With r2SCAN meta-GGA, we obtain for ScIr5 (Cmmm) a lightness in the CIE L*a*b* color space of 85, a redness (a*) of 0.00, a b* value of 3 and a CIELAB chroma C* of 3.

With r2SCAN+rVV10, we obtain for MnAl2Te4 (manganese aluminum telluride) (Fd-3m) a paramagnetic Curie–Weiss temperature of -142 K.

Calculations on ζ-Fe2N-type W2C (010) on top of orthorhombic KO (111) with r2SCAN+rVV10 (remark: this method failed a lab check: work of separation) yield a work of separation per unit area of 0.64 J m-2.

With HSE06+D3(BJ), we obtain for Ta3SBr7 (Cm) (+1.5% uniaxial strain along [010]) a calculated direct gap Eg,dir of 1.594 eV and a median energy of optical excitations of 6.457 eV.

Calculations on ScTi2GaC (scandium titanium gallium carbide) (P4/mmm) with r2SCAN meta-GGA yield an electric field gradient Vzz at Sc of -9.22 ×10²¹ V/m², an asymmetry parameter η of the Sc EFG tensor of 0.00, a magnitude of CQ(Sc) of 49.0 MHz, a maximum scandium nuclear quadrupole resonance (NQR) frequency of 10.5 MHz, an electric field gradient Vzz at Ti of -14.1 ×10²¹ V/m² and an asymmetry parameter η of the Ti EFG tensor of 0.17.

Calculations on La6PN4 (Cmcm) with r2SCAN meta-GGA yield a modulus of rigidity (G) of 46.1 GPa, a Young's modulus (Y) of 117 GPa, a Poisson's ratio of 0.27, a theoretical density of 6.56 g/cm3, a B of 83.9 GPa and a universal anisotropy index A^U of 0.13.

With r2SCAN+rVV10, we obtain for CsCeS2 (cesium cerium sulfide) (P63/mmc) a me* (∥ ab) of 0.91 m₀ and an electron effective mass along [001] of 0.72 m₀.

With AM05, we obtain for a Sc_Nb center in NbCo2 intermetallic (Fd-3m) (1 in 8) an electronic DOS in a window of about ±0.4 eV centered on the Fermi energy of 1.460 states/eV per atom and a spin polarization P close to the Fermi level of -4.27 %.

Calculations on Ag2HgI4 (I-4) with r2SCAN+rVV10 and r2SCAN yield a C11 of 24.5 GPa, a C12 of 19.1 GPa, a C13 of 17.4 GPa, a C33 of 22.5 GPa, a C44 of 7.4 GPa and a C66 of 9.0 GPa.

With DD-RSH-CAM, we obtain for diopside (CaMgSi2O6) (C2/c) a calculated lowest direct band-to-band transition energy minus band gap in DD-RSH-CAM of 0.00 eV.

With r2SCAN+rVV10, we obtain for In2BiSe (I41/amd) a magnitude of CQ(Bi) of 45.2 MHz, a maximum bismuth nuclear quadrupole resonance (NQR) frequency of 7.53 MHz, an electric field gradient Vzz at Se of 8.65 ×10²¹ V/m² and an asymmetry parameter η of the Se EFG tensor of 0.00.

Calculations on Mn2SnCl6 (P-31m) with r2SCAN+U+rVV10 yield an average net Bader charge per Mn atom of 1.46 e, an average net Bader charge per Sn atom of 1.39 e and an average net Bader charge per Cl atom of -0.72 e.

Calculations on Tl9YSe6 (thallium yttrium selenide) (I4/m) with r2SCAN+rVV10 yield an average net Bader charge per Tl atom of 0.46 e, an average net Bader charge per Y atom of 1.93 e and an average net Bader charge per Se atom of -1.02 e.

Calculations on Si3C (P-3m1) with MEAM (force field) yield a softest optical mode frequency at q = 0 (negative if unstable) of -56.86 cm^-1.

With PET-MAD-S 1.6 (machine-learned potential), we obtain for TiNbMoCu intermetallic (F-43m) (-1% biaxial strain in the (001) plane) a softest optical mode frequency at q = 0 (negative if unstable) of 164.4 cm^-1.

With r2SCAN with spin–orbit coupling, we obtain for Ca3GeO (Pnma) (remark: The undoped crystal's own electrons and holes change the coefficient by 10 μV/K or more up to 10¹⁸ per cm³ at 600 K and up to 10¹⁹ at 900 K, and the second set's often at heavier doping and lower temperature too. Those values hang on the gap, and on giving electrons and holes the same relaxation time. r2SCAN usually makes a gap too narrow. HSE06 gives these bands a gap of 0.65 eV) a thermopower S (undoped, T = 900 K) of 31 μV/K.